Computed values

Calculations on Ba₈AuIn₂ in C2/m with DFT-r2SCAN yield a unit-cell volume of 988.6 Å³ and a number of formula units Z of 2.

With DFT-r2SCAN, we obtain for Tl₂Ta₄O₁₁ in C2/c a unit-cell volume of 864.3 Å³ and a number of formula units Z of 4.

Calculations on Ru₇Rh₂Pt₅ in P3m1 with MACE-MPA-0 (machine-learned potential) yield a unit-cell volume (14 atoms) of 203.6 Å³.

With PET-OMat-S+D3(BJ) (machine-learned potential), we obtain for RuS2 in Pnnm a unit-cell volume of 90.14 Å³, a number of atoms in the cell of 6 and a volume per atom of 15.02 Å³.

Calculations on SnSi₇C₈ in R3m with SevenNet-0 (machine-learned potential) yield a unit-cell volume (hexagonal axes) of 538.2 Å³ and a number of formula units Z of 3.

Calculations on Hg4SSeTe2 in R3m with DFT-HSE06 yield a unit-cell volume (hexagonal axes) of 754.7 Å³ and a number of formula units Z of 3.

With HSE06+D3, we obtain for YFI₂ in P6₃/mmc a unit-cell volume of 229.3 Å³, a number of formula units Z of 2 and a volume per atom of 28.67 Å³.

Calculations on Y₂CrMoCSi₂ in Cm with DFT-PBEsol yield a unit-cell volume (14 atoms) of 228.4 Å³.